Calculations on Pt2NaSe3 (R-3m) with Hartree-Fock (remark: doubtful: it relaxed to a cell whose proportions differ from the given one's by over 8%) yield a cell volume V (hexagonal axes) of 912.4 Å³ and a number of formula units Z of 6.

With r2SCAN, we obtain for LaCuGe (P63/mmc) a cell volume V of 132.1 Å³ and a number of formula units Z of 2.